| Crystal | Symmetry | System | Functional | Remark | Result |
|---|---|---|---|---|---|
| lithium superoxide (LiO2) | Immm | - | r2SCAN | - | unscreened plasma energy of free electrons 3.39 eV; least unscreened plasma energy over polarisations 2.16 eV; lowest plasmon 5.05 eV; plasmonic quality −ε1/ε2 at 633 nm 1.1; sunlight absorbed by an opaque piece 57 %; daylight through a 10 nm film 84 % |
| Li2MgNpSe4 | P2/m | - | r2SCAN | - | net moment 0.00 μB/atom |
| Cr3TeI6Cl | P3m1 | - | r2SCAN+U+rVV10 | - | energy above hull 27 meV/atom; density 5.25 g/cm³; formation energy with spin-orbit coupling -0.605 eV/atom |
| VPtGa | Cmmm | - | r2SCAN | - | electrons per atom (filled shells, V 3d) 3.9; band centre from the Fermi level (filled shells, V 3d) -1.64 eV; electrons per atom (filled shells, Pt 5d) 8.9; band centre from the Fermi level (filled shells, Pt 5d) -3.89 eV; electrons per atom (filled shells, Ga 4s) 1.1; band centre from the Fermi level (filled shells, Ga 4s) -7.54 eV |
| AlVBO4 | P4122 | - | PBEsol+DMFT at 600 K | - | magnetic ions' share of the states at the poorer edge of the gap by DMFT, taken as 0 if there is no gap or a wide band sets it 83 % |
| Zr3NiSb7 | Pnma | - | r2SCAN | - | mean Bader basin volume (Zr) 15.5 Å³; mean Bader basin volume (Ni) 14.3 Å³; mean Bader basin volume (Sb) 27.2 Å³ |
| TiN(001) on Mg-ended KMgF3(001) (cubic perovskite structure) | - | - | r2SCAN+rVV10 with HSE06 band edges | - | electron barrier 2.95 eV |
| K3Np2PuS6 | C2/m | - | r2SCAN+rVV10 shifted to the HSE06 gap | - | refractive index at long wavelengths 2.50; electronic permittivity 6.23; refractive index at 589 nm 2.24; birefringence at long wavelengths 0.548; birefringence at 589 nm 0.067; onset of direct absorption at 1 per μm 1.64 eV |
| Ba2RhAuN | P4/mmm | - | r2SCAN+rVV10 | - | interband ε2 (0.5 eV) 2.4; interband ε2 (0.75 eV) 9.5; interband ε2 (1 eV) 13; interband ε2 (1.25 eV) 14; interband ε2 (1.5 eV) 9.4; interband ε2 (2 eV) 9.2 |
| CaPdGa3 | I4mm | - | r2SCAN | - | mean Bader basin volume (Ca) 14.3 Å³; mean Bader basin volume (Pd) 24.0 Å³; mean Bader basin volume (Ga) 19.3 Å³ |
| CsCd2VCl8 | P-1 | - | r2SCAN+U+rVV10 | - | electron mass (along [1−10]) 2.4 m_e; electron mass (at 8° from c) 27 m_e |
| sodium hydroselenide (NaHSe) | P4mm | - | r2SCAN+D3(BJ) | - | median energy of the optical transitions 7.225 eV; energy relative to the P4/nmm structure 62.02 meV/atom |
| Sc4Rh2CuIn | R-3m | - | r2SCAN | - | states at the Fermi level per eV per atom of its element (Sc 3d) 0.56; states at the Fermi level per eV per atom of its element (Rh 4d) 0.43; states at the Fermi level per eV per atom of its element (Cu 3d) 0.12; states at the Fermi level per eV per atom of its element (In 5s) 0.039; states at the Fermi level per eV per atom of its element (In 5p) 0.45 |
| La2Y | I4/mmm | - | PBEsol | - | energy of formation 0.03 eV/atom |
| strontium oxide chloride (Sr4OCl6) | P6_3mc | (10-10) slab, terminated by Cl over 2 Cl | r2SCAN+rVV10 | - | surface energy 0.36 J/m2 |
| CdHgS2 | I-42d | +1.5% (100) biaxial strain, out-of-plane dimension fixed | PBEsol | without LO-TO splitting | top optical phonon 271 cm-1 |
| SrTe3O8 | C2/c | - | r2SCAN | - | distance to the next valence band 0.00 eV |
| LaRuSn2 | Cmcm | (170) surface | r2SCAN | - | surface energy 0.90 J/m2 |
| Hf5TaC4 | C2/m | - | r2SCAN | - | shear modulus 73.1 GPa; Young's modulus 195 GPa; Poisson ratio 0.33; density 12.9 g/cm³; hydrostatic bulk modulus 194 GPa; universal anisotropy index 8.1 |
| HfTi2Ag2NiAl3 | Amm2 | - | AM05 | - | energy of formation -0.30 eV/atom |
| LaRuGeSi2 | I4mm | Sr substituting for La, 1 in 9 | r2SCAN | - | density of states within about 0.4 eV of the Fermi level 0.364 states/eV per atom |
| actinium oxychloride (AcOCl) | P4/nmm | 300 K | r2SCAN | - | frequency below which heat is carried in 100 nm grains (50%) 80 cm-1; frequency below which heat is carried in 100 nm grains (90%) 341 cm-1 |
| ScPt3Al2 | P4/mmm | - | r2SCAN | - | density of states within about 0.2 eV of the Fermi level 0.390 states/eV per atom; Drude plasma energy (mean over directions) 6.421 eV; Drude plasma energy (in the basal plane) 7.093 eV; Drude plasma energy (along c) 4.805 eV; resistivity times mean free path, ρλ (mean over directions) 10.06 10⁻¹⁶ Ω m²; resistivity times mean free path, ρλ (in the basal plane) 8.017 10⁻¹⁶ Ω m² |
| Mn5S6 | P-31c | - | r2SCAN | - | nearest neighbours (Mn–S) 2.48 Å |
| Ti6CN3 | P21/m | - | r2SCAN | - | density 5.09 g/cm³; energy above competing phases 108 meV/atom; cohesive energy 6.40 eV/atom; states at Fermi level 0.40 per eV per atom |
| La2CoP | Amm2 | - | r2SCAN | - | interband ε2 (3 eV) 11; interband ε2 (5 eV) 8.3 |
| Sb (0001)/1L-PtS2 junction | - | - | r2SCAN+rVV10 | - | unrelaxed work of separation 0.263 J/m²; spacing 3.28 Å; work function of the contact 4.13 eV; change of vacuum level on adding the sheet 0.608 eV |
| C15 TaV2 | Fd-3m | Au substituting for V, 1 in 16 | LDA | doubtful: it includes the strain energy of another functional's geometry | substitution energy -0.87 eV |
| Na3ThF7 | Cm | - | r2SCAN | - | energy above hull 59 meV/atom; cohesive energy 5.01 eV/atom; density 4.20 g/cm³; formation energy with spin-orbit coupling -3.617 eV/atom |
| MnCoCuGe2 | Pmma | (101) surface | r2SCAN | - | surface energy 1.48 J/m2 |
| TeSe2 | C2 | - | rVV10 | doubtful: it relaxed to a cell whose proportions differ from the given one's by over 8% | lowest optical phonon at the zone centre (negative if imaginary) 100.2 cm⁻¹ |
| HfSnS4 | P2/m | - | r2SCAN+rVV10 | - | rms displacement at 298 K (S, a) 0.101 Å; rms displacement at 298 K (S, b) 0.094 Å; rms displacement at 298 K (S, c) 0.111 Å |